First-principles data

Compound & Space group & Method & Result \\
\hline
zinc titanium nitride & Pna2$_{1}$, No. 33 & r2SCAN & unit cell volume 191.4 Å³; number of formula units Z 4 \\
Ti$_{2}$Te$_{3}$ & C2/m, No. 12 & PET-OMAD-S (machine-learned potential) & conventional cell volume 468.3 Å³; number of formula units Z 4 \\
face-centered cubic lithium & - & PBEsol & unit cell volume (4 atoms) 79.95 Å³ \\
C15 ScNi$_{2}$ & - & vdW-DF2 & unit cell volume (Z = 8) 350.6 Å³ \\
CsYbSe$_{2}$ & P6$_{3}$/mmc, No. 194 & r2SCAN & unit-cell volume 250.7 Å³; number of atoms in the cell 8 \\
In3AlP4 & R3m & PBE & unit-cell volume (hexagonal axes) 603.9 Å³; number of formula units Z 3 \\
BaLa$_{2}$Sb$_{2}$ & P4/mbm, No. 127 & r2SCAN & cell volume V 355.0 Å³; number of atoms in the cell 10 \\
Sn$_{4}$C$_{2}$TeSe & P$\bar{6}$m2, No. 187 & HSE12 & unit cell volume 158.8 Å³; number of formula units Z 1; volume per atom 19.85 Å³ \\
Tl$_{2}$Cu$_{2}$SnS$_{4}$ & Ibam, No. 72 & revPBE & volume of the unit cell 898.2 Å³; number of formula units Z 4 \\
La$_{3}$MnSi$_{5}$ & P$\bar{6}$2c, No. 190 & r2SCAN & cell volume (Z = 2) 395.5 Å³ \\
CaCoAuP & P4/nmm, No. 129 & r2SCAN & cell volume V (Z = 2) 144.6 Å³ \\
Nb3W3Mo2 & Cmm2 & PBEsol & volume of the conventional unit cell 259.0 Å³; number of atoms in the cell 16 \\
InGaAlP$_{3}$ & Imm2, No. 44 & PET-OMat-S (machine-learned potential) & unit cell volume 271.1 Å³; number of atoms in the cell 12 \\
NiIrAu & P4/nmm & r2SCAN & cell volume (Z = 2) 84.90 Å³; volume per atom 14.15 Å³ \\
Rb$_{2}$K$_{4}$Mg$_{3}$Si$_{3}$Te$_{6}$Se$_{6}$ & P$\bar{4}$2$_{1}$m, No. 113 & r2SCAN+rVV10 & cell volume 1432 Å³; number of atoms in the cell 48; volume per atom 29.83 Å³ \\
GaAl$_{2}$N$_{3}$ & Imm2, No. 44 & MACE-MPA-0 (machine-learned potential) & unit cell volume (Z = 2) 131.8 Å³ \\
AgSbTe2 & R3m & PBE & volume of the conventional unit cell (hexagonal axes) 442.2 Å³; number of atoms in the cell 12; volume per atom 36.85 Å³ \\
TaAl2Ge & I4/mmm & r2SCAN & unit-cell volume 125.8 Å³; number of atoms in the cell 8 \\
KZrF$_{5}$ & Immm, No. 71 & PBEsol & volume of the unit cell (14 atoms) 282.1 Å³ \\
Ca8In2Bi & C2/m & r2SCAN & cell volume 747.8 Å³; number of atoms in the cell 22; volume per atom 33.99 Å³ \\
GeTeO$_{5}$ & P2$_{1}$, No. 4 & r2SCAN & unit cell volume (14 atoms) 192.9 Å³ \\
SrMg5Te2Se4 & C2 & HSE06 & volume of the unit cell (Z = 2) 575.1 Å³ \\
Ti$_{3}$WRu$_{4}$ & P4/mmm, No. 123 & PET-OMat-S (machine-learned potential) & unit cell volume (8 atoms) 117.5 Å³ \\
EuGa2S2Se2 & Pm & PET-OMat-S (machine-learned potential) & unit cell volume 356.1 Å³; number of atoms in the cell 14; volume per atom 25.44 Å³ \\